MgCdCr₄Se₈ in F-43m was studied in r2SCAN meta-GGA, where its magnetisation μ_0M equals 0.45 T.

Within r²SCAN+rVV10, Rb₄Ce₃HfSe₈ in R-3m is found to have a magnetisation μ_0M of 0.090 T and a spin polarization at the Fermi level of 76 %.